Computed values

Formula	Symmetry	Functional	Tuned short-range Fock exchange fraction α [%]	Wannier function spread (tuning orbital) [Å²]
ordered Cd₀.₂Zn₀.₈Se	I4̄, No. 82	an optimally tuned hybrid (PBE-based)	34.1	3.10
BaGe4O9	P321	an optimally tuned hybrid (PBE-based)	28.3	0.90